Computed values

[vdW-DF-cx] rhombohedral Mg4RhPd2Au (No. 166), +2% [0001] uniaxial strain: density of states within about 0.2 eV of the Fermi level = 0.422 states/eV per atom, energy relative to the unstrained cell = 2.982 meV/atom, uniaxial stress, positive in tension = 3.032 GPa
[r²SCAN+rVV10] hexagonal Zr3PdNiCuAl3 (No. 174), ε_biax = +0.75% in the (11-20) plane: density of states within about 0.2 eV of the Fermi level = 0.542 states/eV per atom, energy relative to the unstrained cell = 1.339 meV/atom, mean in-plane stress, positive in tension = 1.618 GPa
[GGA-PBEsol] monoclinic Fe3CoMn2 (No. 12), ε_biax = -1.6% in the (001) plane (remark: doubtful): density of states within about 0.2 eV of the Fermi level = 1.308 states/eV per atom, spin polarisation near the Fermi level = -0.47 %, largest spin moment on one atom = 1.404 μB, energy relative to the unstrained cell = 7.024 meV/atom, mean in-plane stress, positive in tension = -6.850 GPa
[GGA-PBEsol] rhombohedral Ga2NP (No. 160), -1% [1-100] uniaxial strain: density of states within about 0.2 eV of the Fermi level = 0.079 states/eV per atom, Drude plasma energy (mean over directions) = 1.663 eV, resistivity times mean free path, ρλ (mean over directions) = 82.81 10⁻¹⁶ Ω m², energy relative to the unstrained cell = 0.661 meV/atom, uniaxial stress, positive in tension = -1.381 GPa
[LDA] monoclinic SrNi3ZnAl (No. 10): density of states within about 0.2 eV of the Fermi level = 0.571 states/eV per atom
[r²SCAN] tetragonal CaAgCdSi2 (No. 119): density of states within about 0.2 eV of the Fermi level = 0.172 states/eV per atom
[GGA-PBEsol] tetragonal Nb5CuAl4 (No. 123), ε_biax = -0.8% in the (110) plane: density of states within about 0.2 eV of the Fermi level = 0.600 states/eV per atom, energy relative to the unstrained cell = 0.360 meV/atom, mean in-plane stress, positive in tension = -0.599 GPa
[optB88-vdW] L12 CrPt3 (Pm-3m): density of states within about 0.2 eV of the Fermi level = 1.307 states/eV per atom, mean Fermi velocity = 3.126 10⁵ m/s, spin polarisation near the Fermi level = 54.59 %, largest spin moment on one atom = 2.958 μB [measured: ordered moment = 2.22 μB (for Cr, 300 K, ordered alloy)]
[r²SCAN+D3(BJ)] Co2AsTe2, ultrathin sheet, parallel bilayer, Te-on-Te stacking: density of states within about 0.2 eV of the Fermi level = 0.442 states/eV per atom, binding energy of the two layers = 0.310 J/m²
[HSE] orthorhombic La4As2TeS(110) surface (No. 74), 12.2 Å thick: density of states within about 0.2 eV of the Fermi level = 0.302 states/eV per atom
[LDA] YSi2 (P6/mmm), +2.4% shear strain between [0001] and [1-100]: density of states within about 0.2 eV of the Fermi level = 0.582 states/eV per atom, mean Fermi velocity = 6.982 10⁵ m/s
[HSE] MgPd2As (Pnma), (001) surface, 11.2 Å film: density of states within about 0.2 eV of the Fermi level = 0.367 states/eV per atom
[LDA] tetragonal YAsTe (No. 129), at p = 4.5 GPa: density of states within about 0.2 eV of the Fermi level = 0.340 states/eV per atom
[LDA] hexagonal IrSb (No. 194): density of states within about 0.2 eV of the Fermi level = 0.463 states/eV per atom, mean Fermi velocity = 7.610 10⁵ m/s
[GGA-PBEsol] LuPd4In (F-43m), on the lattice of LuCu4In: density of states within about 0.2 eV of the Fermi level = 0.489 states/eV per atom
[HSE] tetragonal BaRhIrAl2 (No. 119), lattice fixed to that of BaRhIrSn2: density of states within about 0.2 eV of the Fermi level = 0.224 states/eV per atom
[AM05] orthorhombic Zr3Al (No. 59), lattice fixed to that of Zr3Sn (remark: doubtful: the average over energy may be far from the value at the Fermi level itself, and can even change the other way): density of states within about 0.2 eV of the Fermi level = 0.992 states/eV per atom
[HSE] monoclinic PtSeTe (No. 12): density of states within about 0.2 eV of the Fermi level = 0.268 states/eV per atom
[HSE] LaNiZn (P4/nmm): density of states within about 0.2 eV of the Fermi level = 0.565 states/eV per atom
[r²SCAN] hexagonal MoRu2 (No. 194): density of states within about 0.2 eV of the Fermi level = 0.910 states/eV per atom, Drude plasma energy (mean over directions) = 6.929 eV, Drude plasma energy (in the basal plane) = 7.174 eV, Drude plasma energy (along c) = 6.411 eV, resistivity times mean free path, ρλ (mean over directions) = 5.980 10⁻¹⁶ Ω m², resistivity times mean free path, ρλ (in the basal plane) = 5.536 10⁻¹⁶ Ω m²
[GGA-PBEsol] TaW4 (I4/m), (100) surface, 7.1 Å film: density of states within about 0.2 eV of the Fermi level = 0.805 states/eV per atom
[r²SCAN] rhombohedral TiF (No. 166), ε_biax = +1% in the (0001) plane (remark: doubtful: the average over energy may be far from the value at the Fermi level itself, and can even change the other way): density of states within about 0.2 eV of the Fermi level = 0.358 states/eV per atom, mean Fermi velocity = 1.345 10⁵ m/s
[BLYP] tetragonal Ti5Pt4Al (No. 123): density of states within about 0.2 eV of the Fermi level = 1.180 states/eV per atom
[GGA-PBEsol] orthorhombic Ni6BiSb (No. 65): density of states within about 0.2 eV of the Fermi level = 0.813 states/eV per atom